With DFT (r2SCAN), we obtain for a (110) slab of Sr3Al2P4 [C2/c, monoclinic] (Sr termination above P, from the bulk band edges) a surface IP of 3.30 eV. With r2SCAN + spin-orbit coupling, we obtain for CB electrons in Cs3Bi [Fm-3m, cubic] (remark: The undoped crystal's own electrons and holes change the coefficient by 10 μV/K or more up to 10¹⁸ per cm³ at 900 K, and the second set's often at heavier doping and lower temperature too. Those values hang on the gap, and on giving electrons and holes the same relaxation time. r2SCAN usually makes a gap too narrow. HSE06 gives these bands a gap of 0.54 eV) a thermoelectric power (TEP) at 300 K with doping of 1e+18 per cubic centimetre of -261 μV/K, a thermoelectric power (TEP) at 300 K with doping of 1e+19 per cubic centimetre of -99 μV/K and a thermoelectric power (TEP) at 300 K with doping of 1e+20 per cubic centimetre of -39 μV/K. Calculations on monoclinic CaGe2O5 with DFT (r2SCAN) yield a band gap pressure coefficient of 70.8 meV/GPa, a calculated volumetric deformation potential of the energy gap of -9.52 eV, a calculated volume deformation potential of the minimum direct band gap of -9.33 eV and a bulk modulus −V(∂P/∂V) of 134 GPa. Calculations on UFeGa5 [P4/mmm, tetragonal] with DFT (r2SCAN) yield an unscreened plasma frequency of 2.85 eV, an RMS Fermi velocity of 3.56 ×10⁵ m/s, an interconnect figure of merit ρλ of 23.4 ×10⁻¹⁶ Ω m², an ω_p,min of 2.64 eV, a maximum plasma frequency of 3.24 eV and a ρλ product along the best axis of 18.0 ×10⁻¹⁶ Ω m². With hybrid DFT (HSE06), we obtain for Zn3(AsO4)2 [C2/c, monoclinic] a calculated smallest direct gap of 4.51 eV and a calculated band gap in the presence of spin-orbit coupling of 4.51 eV. Calculations on Zn on the Ca site in CaZnSi2O6 clinopyroxene (optimal growth conditions for forming the defect) with r2SCAN with HSE06 band edges yield a ΔH_f (E_F = E_VBM + E_g/2) of 0.44 eV. With DFT (r2SCAN), we obtain for Y5Ni2Rh3 [R-3m] (remark: the magnetic order is undecided) a largest site-resolved magnetic moment of 0.26 μB, a spontaneous magnetization of 0.00 T, a magnitude of the spin polarization at the Fermi level of 0.00 % and an energy advantage of parallel spin alignment over the best alternative arrangement of -3 meV per magnetic atom. Calculations on SrCaYRuO6 [Pc, monoclinic] (absolute temperature 300 K) with DFT (r2SCAN) yield a third- to second-order force ratio F_3/F_2 in percent at classical thermal displacements of 15, a percentage contribution of four-phonon processes to the scattering of heat-carrying phonons of 11 and a Wigner coherence term as a percentage of total κ_L of 17. With r2SCAN+rVV10, we obtain for amorphous 57Ta2O5–43Bi2O3 (mol%) (remark: a learned potential made the glass) a specific mass of 8.29 g/cc. Calculations on Ba4Ag [I4/m, tetragonal] with DFT (r2SCAN) yield a nearest-neighbour Ba–Ag distance of 3.56 angstrom. With DFT (r2SCAN), we obtain for GaAl3O6 [R-3, rhombohedral] a bulk/shear modulus ratio of 1.73, a longitudinal wave velocity of 9.77 km s⁻¹, a sound velocity v_T (shear mode) of 5.58 km s⁻¹, an average sound speed v_avg of 6.21 km s⁻¹, a characteristic Debye temperature Θ of 895 K and a minimum phonon thermal conductivity of 2.7 W m⁻¹ K⁻¹. Calculations on substitutional Ge on the W site in 2H-WS2 [P63/mmc, hexagonal] (optimal growth conditions for forming the defect) with r2SCAN+rVV10 with HSE06 band edges yield a ΔH_f (E_F = E_VBM + E_g/2) of 3.41 eV. With DFT (r2SCAN), we obtain for CaSn3(P2O7)2 [P21/c, monoclinic] a number of 5s electrons per tin atom in filled states of 1.6, a normalized first moment of the occupied Sn 5s projected density of states about the VBM of -4.32 eV, a number of 5p electrons per tin atom in filled states of 1.1, a normalized first moment of the occupied Sn 5p projected density of states about the VBM of -4.39 eV, a number of 3p electrons per phosphorus atom in filled states of 1.1 and a normalized first moment of the occupied P 3p projected density of states about the VBM of -6.59 eV. With r2SCAN+U, we obtain for Na3WF8 [C2/c, monoclinic] a depth of the other spin channel's band edge below the valence band maximum of 2.48 eV and an energy separation between the spin-up and spin-down conduction band minima of 0.07 eV. Calculations on FeCo4Ni7 [P4/mmm, tetragonal] with DFT (r2SCAN) yield a mean formation energy of a set of vacancies of 1.59 eV. With HSE06+BSE, we obtain for LiAgPb2Br6 [R3] a lowest direct exciton binding energy of 0.641 eV, a lowest bright exciton energy of 3.358 eV and a refractive index at 589 nm including excitonic effects of 2.421.